* indium manganite in P63cm, at 600 kelvin: r²SCAN+U phonon thermal conductivity along the a axis 2.7 W m-1 K-1, lattice thermal conductivity along the b axis 2.7 W m-1 K-1, κ_lat (c axis) 3.6 W m-1 K-1